Calculated properties

formula, symmetry, case, method, remark, result
Pb2Cd2S3Te, Cm, "(010) surface, 10.2 Å film", GAM, -, surface electron affinity (EA) 3.63 eV
Mg₂AsN₃, #36, -, r²SCAN, -, dE_g/dP 52.6 meV/GPa; calculated ∂Eg/∂(ln V) -7.36 eV; calculated aV (lowest direct gap) -6.47 eV; K 140 GPa
In₂AgBaGe, #107, -, r²SCAN, "metallic, and in good metals electrons carry most of the heat", K/G 1.89; longitudinal sound velocity 3.53 km s⁻¹; shear sound velocity 1.97 km s⁻¹; Debye-averaged speed of sound 2.19 km s⁻¹; Debye temperature 219 K; minimum lattice thermal conductivity κ_min 0.47 W/m·K
RbZn₂HP₂O₈, #2, "native Zn interstitial, in the growth that favours it most", r2SCAN with HSE06 band edges, further charges may be stable, formation energy ΔEf with the Fermi level at the center of the bandgap 3.60 eV
Ag2VO2(AsO4), P-1, interstitial As, r2SCAN with HSE06 band edges, further charges may be stable, Franck-Condon shift dFC for capture of a hole by a center of charge +2 0.87 eV; PL band width W(300 K) for hole capture by the +2 state 0.54 eV
CeBaBr₆, #9, -, r2SCAN+rVV10, -, hole effective mass perpendicular to the ab plane 3.1 m0; mh* along b 13 m0; hole effective mass along [100] 25 m0
Hg2Ni3O8, C2/m, "temperature: 600, bands: hse06, carriers: holes, doping: 19", r2SCAN's bands fitted to HSE06's (with spin-orbit coupling), -, Eg used (HSE06+SOC) 1.71 eV
AlZn₄Pt₂Si, -, "(11-20) film, about 10 Å thick (on the ordered crystal's own axes), with Rh for the outermost Pt", GGA-PBEsol, -, work function Φ 4.76 eV
Pt6InBi, P4/mmm, -, r²SCAN, -, average volume per atom 16.9 Å³/atom
Mg₂BO₃F, #62, "Cl on the O site, site 4c at 0.03 0.25 0.86", r2SCAN with HSE06 band edges, -, (1+/1−) CTL above the VBM 4.78 eV; (1+/1−) CTL below the CBM 1.76 eV
film of grossite CaAl₄O₇(100) on cubic K₂Pt(111), -, -, r2SCAN+rVV10 with HSE06 band edges, -, barrier height for holes going from CaAl₄O₇ to K₂Pt -3.13 eV; barrier height for electrons going from K₂Pt to CaAl₄O₇ 0.926 eV
hexagonal InN(0001)A/rhombohedral GeSb₂Te₄(0001) interface, -, -, r2SCAN+rVV10, -, work of separation per unit area 1.06 J/m2; minimum distance across the interface d_min 2.03 Å
AlGa₃Ca₂, #8, -, PET-OMAD-S (machine-learned potential), -, Voigt–Reuss–Hill shear modulus 32.33 GPa; Young's modulus (Voigt–Reuss–Hill average) 80.17 GPa; Poisson's ratio from the Hill-averaged bulk and shear moduli 0.240; vL (polycrystal) 4.729 km s⁻¹; transverse sound velocity vt of the polycrystalline aggregate 2.766 km s⁻¹; Debye temperature ΘD from the average sound velocity 332.5 K
a-Ta₀.₇₄Zr₀.₂₁Si₀.₀₅O₂.₃₇, -, -, r2SCAN+rVV10, a learned potential made the glass, mass density 6.87 g/cm3
GaCrCo₂O₆, #146, +1.6% biaxial strain in the (0001) plane, GGA-PBEsol, -, net magnetization 0.30 μB/atom
CoV₅P₆O₂₄, #1, -, r2SCAN+U, -, elastic stiffness constant C44 54.7 GPa; elastic stiffness constant C55 48.2 GPa; elastic stiffness constant C66 46.3 GPa; elastic stiffness constant C14 9.0 GPa; elastic stiffness constant C15 -14.7 GPa; elastic stiffness constant C16 -4.8 GPa
Cd₅TeS₄, #119, at 300 K, r2SCAN+rVV10, -, 50% thermal conductivity accumulation frequency 34 cm-1; 90% thermal conductivity accumulation frequency 92 cm-1
Mg4Se3S, P-43m, -, GGA-PBEsol, -, Poisson's ratio from the Hill-averaged bulk and shear moduli 0.359; vL (polycrystal) 4.867 km s⁻¹; transverse sound velocity vt of the polycrystalline aggregate 2.286 km s⁻¹; Debye temperature ΘD from the average sound velocity 261.3 K
C₁₅HF₁₁N₂O₂, #36, -, r2SCAN+rVV10, -, calculated minimum direct energy gap 3.38 eV
CoCr₂(001), #139, 11.1 Å film, r²SCAN, -, calculated Eg 0.00 eV
quartz-type GeO₂, -, Mg on the Ge site, HSE06, -, (1−/2−) CTL above the VBM 2.83 eV; (1−/2−) CTL below the CBM 2.64 eV
TlGeI₃, #148, -, mTASK, -, orientationally averaged effective hole mass (harmonic average) 0.419 m0
ZnCuLa₂N, #123, -, GGA-PBEsol, -, K0 88 GPa
LaRu2Ge2, I4/mmm, on the lattice of LaCo2Ge2, r²SCAN, -, lowest ω_opt(Γ) (< 0 if imaginary) 125.7 cm-1